DFT results

compound & symmetry & method & result \\
\hline
LaHf$_{4}$Mo$_{2}$ & Pm, No. 6 & r²SCAN & unit cell volume (Z = 11) 1740 Å³ \\
Hg$_{3}$AlI$_{4}$ & P$\bar{1}$, No. 2 & r2SCAN+D4 & unit cell volume (Z = 2) 612.6 Å³; volume per atom 38.29 Å³ \\
Na3MnNp2N6 & C2/m & r²SCAN & unit cell volume (24 atoms) 320.4 Å³ \\
CdHg$_{3}$MgTe$_{5}$ & R3m, No. 160 & vdW-DF2 & unit cell volume (hexagonal axes) 1189 Å³; number of formula units Z 3 \\
V$_{3}$Pt & Fm$\bar{3}$m, No. 225 & PBE & unit cell volume (Z = 4) 221.9 Å³ \\
Ag2Al2Se3Te & C2 & PET-OMAD-S (machine-learned potential) & unit cell volume 407.3 Å³; number of formula units Z 2 \\
CsRb3Fe2O5 & C2/c & PBE+U & unit cell volume 954.8 Å³; number of formula units Z 4 \\
Cs$_{2}$AgInBr$_{2}$Cl$_{4}$ & I4/mmm, No. 139 & MACE-MPA-0 (machine-learned potential) & unit cell volume (Z = 2) 649.6 Å³; volume per atom 32.48 Å³ \\
Mn$_{6}$In$_{3}$GaAl$_{2}$ & Cm, No. 8 & PBEsol & unit cell volume (24 atoms) 349.4 Å³ \\
K3BiCl6 & Fm-3m & PET-OMat-S+D3(BJ) (machine-learned potential) & unit cell volume 1401 Å³; number of formula units Z 4 \\
TiNiSi-type MnCoGe & - & r²SCAN & unit cell volume (Z = 4) 155.6 Å³ \\
InGaPSb & Pmm2, No. 25 & revTPSS & unit cell volume 217.0 Å³; number of formula units Z 2; volume per atom 27.12 Å³ \\
Ga3SbTe2 & P-3m1 & PET-OMat-S (machine-learned potential) & unit cell volume 152.0 Å³; number of atoms in the cell 6 \\
C$_{6}$F$_{6}$ & P2$_{1}$/c, No. 14 & HSE06+D3(BJ) & unit cell volume (Z = 2) 309.0 Å³ \\
MgSn5Se6 & C2/m & PBEsol & unit cell volume (Z = 2) 611.6 Å³ \\
Hg$_{4}$S$_{3}$Te & Pm, No. 6 & vdW-DF3-opt2 & unit cell volume 228.3 Å³; number of formula units Z 1 \\